Simulation summary

| Crystal | Theory | Remark | Result |
|---|---|---|---|
| cubic MgAl2O4(111) deposited on monoclinic ScAl3N4(010) [wurtzite (11-20)] | r2SCAN+rVV10 | - | work of separation 2.53 J/m²; shortest distance across 1.76 Å; interface dipole -1.59 eV |
| NaCl-type NaI(110) deposited on tetragonal SnO2(110), lattice match 2 | r2SCAN+rVV10 | - | work of separation 0.515 J/m²; shortest distance across 2.25 Å; interface dipole -1.13 eV |
| orthorhombic Ba2PdF6(100) deposited on tetragonal CdZnTe2(001) [zincblende (100)] | r2SCAN+rVV10 | - | work of separation 0.94 J/m²; shortest distance across 2.01 Å; interface dipole -0.70 eV |
| cubic AlAs(100) deposited on cubic Co3O4(100), lattice match 2 | r2SCAN+rVV10 | - | work of separation 4.34 J/m²; shortest distance across 1.73 Å; interface dipole 0.0238 eV |
| antifluorite Ir2P(100) deposited on face-centered cubic Au(100), lattice match 2 | r2SCAN+rVV10 | - | work of separation 3.41 J/m²; shortest distance across 2.67 Å; contact potential -0.0213 eV |
| rutile-type RuO2(100) deposited on orthorhombic YF3(010) | r2SCAN+rVV10 | this method failed a lab check: work of separation | work of separation 1.65 J/m² |
| tetragonal InGaSb2(001) [zincblende (100)] deposited on cubic CaS(100) | r2SCAN+rVV10 | - | work of separation 0.42 J/m²; shortest distance across 2.46 Å; interface dipole 1.31 eV |
| Fm-3m ScSe(100) on Cc Cu2SiS3(010) | r2SCAN+rVV10 | this method failed a lab check: work of separation | work of separation 1.05 J/m² |